r²SCAN run on TcCo2In4 in P4/mmm finished: largest atomic moment = 1.51 μB, magnetisation = 0.00 T, size of the spin polarisation at Fermi level = 0.00 %
M06-2X run on SrGaInS4 in P4/nbm finished: calculated smallest direct gap = 6.284 eV